First-principles data

[DFT-PBEsol] ThSn6Ru4Te6 [R-3]: formation energy = -0.15 eV/atom
[SCAN] Ba6S5Te [C2/m] (remark: doubtful: it includes the strain energy of another functional's geometry): formation energy = -2.34 eV/atom
[r²SCANh] Pb15Tm8GeSb8O48 [P1]: formation energy = -2.08 eV/atom
[r²SCAN+rVV10] MoK6P4 [P6_3mc]: formation energy = -0.55 eV/atom